[r2SCAN] Cu₆Se (space group No. 166): cell volume V (hexagonal axes, 21 atoms) = 274.8 Å³
[r²SCAN+SOC] Ti2GeN (space group R-3m): unit cell volume (hexagonal axes) = 155.4 Å³, number of formula units Z = 3, volume per atom = 12.95 Å³